Simulation summary

* Sc₅Mn₂Cd₄ (Pbam): DFT-PBE (remark: another spin order may be lower) total magnetic moment 5.1 μB/formula unit
* GdGe₂₆Si₂₆P (R3m): DFT (r2SCAN) magnetic moment per formula unit 0.00 μB
* Fe₂AlGaF₁₀ (C2/m): DFT (LDA) (remark: another spin order may be lower) magnetic moment 8.00 μB per formula unit
* NaHfF₅ (C2/c): DFT (r2SCAN) magnetic moment per formula unit 0.00 μB
* Sr₈BeMn₃Ge₈O₄S₂₄ (I-4): DFT (r2SCAN) (remark: the magnetic order is undecided) magnetic moment 5.00 μB per formula unit
* Ni₃Fe (Pmmn): DFT-PBE total spin moment per formula unit 4.63 μB
* MgCoSi₂ (Cmcm): DFT (r2SCAN) total magnetic moment 0.00 μB per formula unit
* Ru₂ZrSi (Fm-3m): DFT (r2SCAN) magnetic moment per formula unit 0.00 μB
* Ni₅PtAl₂ (Pbam): DFT (r2SCAN) total spin moment per formula unit 1.78 μB
* CrV₅F₂₄ (P-1): r2SCAN+rVV10 (remark: the magnetic order is undecided) net moment 3.0 μB/formula unit
* Co₃Ag₂Cu₂ (C2/m): SOGGA (remark: another spin order may be lower) net moment per formula unit 4.76 μB
* Zr₅MnSb₂ (I4/mcm): DFT (r2SCAN) magnetic moment 0.00 μB per formula unit
* VMoS₃Se (Cm): rev-vdW-DF2 (remark: another spin order may be lower) magnetic moment 0.66 μB/formula unit
* digadolinium carbide (R-3m): vdW-DF-cx+U magnetic moment 15.41 μB per formula unit
* Fe₂Cu₄PtNi (Amm2): DFT (LDA) (remark: another spin order may be lower) magnetic moment 6.82 μB/formula unit
* pyrochlore Pb₂Os₂O₇: DFT (r2SCAN) magnetic moment 0.00 μB per formula unit